Calculated properties

[DFT (PBEsol)] rock-salt AgCl [Fm-3m]: unit cell volume (Z = 4) = 161.4 Å³
[Stillinger-Weber (force field)] cubic ordered CdSe0.75S0.25 [P-43m, no. 215]: unit cell volume (8 atoms) = 215.6 Å³, volume per atom = 26.95 Å³
[DFT (PBEsol)] rhombohedral CuAg6 [R-3, no. 148]: unit-cell volume (hexagonal axes, Z = 3) = 335.3 Å³
[DFT-LDA] Cr3Si-type RhNb3: unit cell volume (8 atoms) = 130.1 Å³
[r2SCAN meta-GGA] rhombohedral NaBiB2O6 [R-3, no. 148]: cell volume (hexagonal axes) = 342.6 Å³, number of atoms in the cell = 30
[HSE06 hybrid DFT] orthorhombic cadmium metastannate [Pnma, no. 62]: unit cell volume (20 atoms) = 241.4 Å³
[r2SCAN meta-GGA] cubic sodium gallium hydride [F-43m, no. 216]: unit-cell volume (Z = 4) = 325.5 Å³
[r2SCAN meta-GGA] cubic Cs3Ge8Si15 [Pm-3n, no. 223]: cell volume V (52 atoms) = 1150 Å³
[r2SCAN meta-GGA] monoclinic Ga4CdP4Se [Cm, no. 8]: cell volume = 432.7 Å³, number of atoms in the cell = 20, volume per atom = 21.63 Å³
[r2SCAN+rVV10] orthorhombic Zn2CdO3 [Cmc21, no. 36]: volume of the unit cell (24 atoms) = 311.3 Å³
[r2SCAN meta-GGA] cubic AuMoZr2 [Fm-3m, no. 225]: volume of the unit cell (16 atoms) = 305.0 Å³, volume per atom = 19.06 Å³
[HSE06 hybrid DFT] AcCu8In7O16 [P2/m]: unit cell volume = 459.8 Å³, number of atoms in the cell = 32
[r2SCAN+rVV10] triclinic C13H16N4OS [P-1, no. 2]: volume of the conventional unit cell = 646.8 Å³, number of atoms in the cell = 70
[r2SCAN+rVV10] SrCuAgSb2 [I-4m2]: unit cell volume (10 atoms) = 245.3 Å³
[DFT (PBEsol)] tetragonal Cd2PdMg [P4/mmm, no. 123]: volume of the unit cell = 71.00 Å³, number of formula units Z = 1
[rVV10] Se [P3221]: cell volume (9 atoms) = 256.9 Å³
[r2SCAN+rVV10] InHCl [I4/mmm]: unit cell volume = 292.9 Å³, number of formula units Z = 4
[r2SCAN+D4] cubic stibine [P213, no. 198]: unit cell volume (16 atoms) = 284.5 Å³, volume per atom = 17.78 Å³
[r2SCAN+U] monoclinic ScFe2O2F5 [P21/c, no. 14]: unit cell volume = 487.2 Å³, number of atoms in the cell = 40
[GFN1-xTB (tight binding)] Ge5C3 [P-43m]: conventional cell volume = 122.5 Å³, number of atoms in the cell = 8
[r2SCAN meta-GGA] tetragonal Au2Pt [I4/mmm, no. 139]: unit cell volume (Z = 2) = 100.2 Å³
[DFT (PBEsol)] hexagonal yttrium dicarbide [P6/mmm, no. 191]: unit-cell volume (3 atoms) = 28.96 Å³, volume per atom = 9.655 Å³
[DFT (PBEsol)] Mg2Zn3Te5 [I-4m2]: cell volume V (20 atoms) = 600.4 Å³
[DFT (PBEsol)] Y3Zr3CoSb2 [P-62m]: conventional cell volume = 209.5 Å³, number of atoms in the cell = 9, volume per atom = 23.28 Å³
[PET-OMAD-S (machine-learned potential)] orthorhombic Ga2PdPtZr2 [Amm2, no. 38]: cell volume V (12 atoms) = 200.2 Å³
[RPBE] TaNbC2 [P4/mmm]: cell volume (4 atoms) = 45.44 Å³, volume per atom = 11.36 Å³
[r2SCAN meta-GGA] orthorhombic SnRh2 [Pnma, no. 62]: unit cell volume (Z = 4) = 188.6 Å³
[HSE06+D3] AlPSiS [P3m1]: conventional cell volume (4 atoms) = 86.03 Å³
[optB88-vdW] hexagonal BaRbP [P63/mmc, no. 194]: conventional cell volume (Z = 2) = 194.7 Å³, volume per atom = 32.45 Å³
[PET-OMAD-S (machine-learned potential)] fcc titanium: unit cell volume = 66.66 Å³, number of atoms in the cell = 4, volume per atom = 16.67 Å³
[rigid-ion Morse (force field)] double perovskite TiCa2SiO6: volume of the unit cell = 419.4 Å³, number of formula units Z = 4, volume per atom = 10.49 Å³
[r2SCAN meta-GGA] triclinic CdBaS2O8 [P-1, no. 2]: unit-cell volume = 162.3 Å³, number of atoms in the cell = 12, volume per atom = 13.52 Å³